Simulation summary

r²SCAN+U predicts that Cs2CuFeF6 (cesium copper iron fluoride) (I4/mmm) has a volume of 17.1 Å³/atom.

DFT-PBE predicts that the W-Ta-Al compound WTaAl2 (P4/mmm) has a volume of 16.1 Å³/atom.